DFT results

PBEsol predicts that CuYTe2 in R3m has a conventional cell volume (hexagonal axes) of 370.6 Å³ and a number of formula units Z of 3. AM05 gives SrCu2Ge2 in I4/mmm a cell volume (10 atoms) of 181.6 Å³.